Simulation summary

- rhombohedral BaO6SrVW [R-3]: r2SCANh unit cell volume (hexagonal axes) 794.4 Å³, number of formula units Z 6
- triclinic CoFe10Ni [P-1]: SevenNet-0 (machine-learned potential) unit cell volume 139.0 Å³, number of formula units Z 1
- monoclinic N2S2Sr5 [C2/m]: hybrid DFT (HSE06) unit cell volume (Z = 2) 451.2 Å³
- orthorhombic Hf3Ni4Tb [Pmm2]: DFT (r2SCAN) unit cell volume (Z = 1) 134.4 Å³
- tetragonal CdCs2GeS4 [I-4]: DFT (r2SCAN) unit cell volume (Z = 2) 493.6 Å³
- CaMgSe2 [R3m]: DFT (r2SCAN) unit cell volume (hexagonal axes, Z = 3) 280.7 Å³, volume per atom 23.39 Å³
- rhombohedral AlLi2Zn3 [R-3m]: DFT (r2SCAN) unit cell volume (hexagonal axes) 284.5 Å³, number of formula units Z 3
- hexagonal In2Li3Rh [P-62m]: DFT (r2SCAN) unit cell volume (6 atoms) 101.4 Å³
- rhombohedral C2HfSc2 [R-3m]: DFT (r2SCAN) unit cell volume (hexagonal axes) 238.5 Å³, number of atoms in the cell 15, volume per atom 15.90 Å³
- orthorhombic AlPb3Pd2 [Fmm2]: DFT (r2SCAN) unit cell volume 524.2 Å³, number of formula units Z 4, volume per atom 21.84 Å³
- Mn3B [I-4]: DFT (r2SCAN) unit cell volume (32 atoms) 326.4 Å³, volume per atom 10.20 Å³
- tetragonal CdGeSe4Zn [I-4]: hybrid DFT (HSE06) unit cell volume (14 atoms) 364.0 Å³
- monoclinic Li2NaO12Si4Ta [P2_1]: DFT (r2SCAN) unit cell volume (40 atoms) 451.2 Å³
- tetragonal AlCo2Ti [P4/mmm]: EAM (force field) unit cell volume (4 atoms) 55.49 Å³
- Mg4Co3RhSi2 [Amm2]: MACE-MPA-0 (machine-learned potential) unit cell volume 295.0 Å³, number of atoms in the cell 20
- tetragonal In4Mg3 [I4/mmm]: DFT (r2SCAN) unit cell volume (Z = 2) 335.4 Å³